Simulation summary

formula & symmetry & functional & remark & result \\
\hline
BaAu₂O₄ & I4₁/a & B3LYP & - & magnetic moment per formula unit 0.00 μB \\
SO₂ & Aea2 & r²SCAN+U+rVV10 & - & net moment per formula unit 0.00 μB \\
Sr₃₂ScV₇N₃₂ & P1 & r²SCAN & - & magnetic moment per formula unit 2.00 μB \\
Pr₂(CN₂)₃ & C2/m & r²SCAN & 4f moments left out & magnetic moment 0.00 μB/formula unit \\